Simulation summary

crystal, space group, functional, cell volume V [Å³], number of formula units Z
MgCd4Te5, I-4, r2SCAN, 698.6, 2